LaPtSb in F-43m
functional: DFT (PBE)
density: 9.36 g/cm3
cohesive energy of the solid: 5.31 eV atom⁻¹
Fermi-level density of states: 0.00 per eV per atom

trigonal Au1 Cs3 O3 Sn2 in #164
functional: vdW-DF3-opt2
density: 5.65 g/cm3
ΔE vs. competing phases: 29 meV/atom